r²SCAN gives cubic Co1 Hf1 Mg1 Ni1 (space group F-43m, No. 216) a reflectance (λ = 450 nm) of 41 %, a reflectance (λ = 550 nm) of 52 %, a reflectance (λ = 633 nm) of 54 % and a reflectance (λ = 650 nm) of 55 %.

r2SCAN+rVV10 gives YAg5Te4 (space group Immm) a conduction-band effective mass of 0.09 m₀.

r²SCAN predicts that monoclinic La1 S6 Y3 (space group P2₁/m, No. 11) has a bulk-to-shear modulus ratio of 2.12, a longitudinal sound velocity of 5.44 km s⁻¹, a transverse speed of sound of 2.93 km s⁻¹, an average sound velocity of 3.27 km s⁻¹, a θD of 337 K and a κ_min of 0.75 W/mK.

r2SCAN+rVV10 gives orthorhombic In10 Pt1 S10 (space group Pbam, No. 55) a conduction-band effective mass of 0.17 m₀.

r2SCAN+rVV10 gives SnTaTe2 (space group P-6m2) a ΔEf of -0.22 eV per atom.

r²SCAN gives F on O's site next to Zn on In's site in bixbyite In2O3 (space group Ia-3) a minimum energy found with respect to the nearest pair for charge 0 and defect–defect distance 3.83 Å of 0.39 eV, a minimum energy found with respect to the nearest pair for charge 0 and defect–defect distance 4.03 Å of 0.44 eV, a minimum energy found with respect to the nearest pair for charge 0 and defect–defect distance 4.28 Å of 0.44 eV, a minimum energy found with respect to the nearest pair for charge 0 and defect–defect distance 4.3 Å of 0.43 eV, a minimum energy found with respect to the nearest pair for charge 0 and defect–defect distance 4.31 Å of 0.41 eV and a minimum energy found with respect to the nearest pair for charge 0 and defect–defect distance 4.34 Å of 0.39 eV.

r²SCAN predicts that hexagonal Mg1 Mo1 O6 Pt1 (space group P6₃22, No. 182) has a volume of 11.5 Å3/atom.

r²SCAN predicts that monoclinic Ca2 Mg1 Pt2 Sn3 (space group Cm, No. 8) (remark: metallic, and in good metals electrons carry most of the heat) has a bulk-to-shear modulus ratio of 1.96, a longitudinal sound velocity of 3.97 km s⁻¹, a transverse speed of sound of 2.19 km s⁻¹, an average sound velocity of 2.44 km s⁻¹, a θD of 257 K and a κ_min of 0.58 W/mK.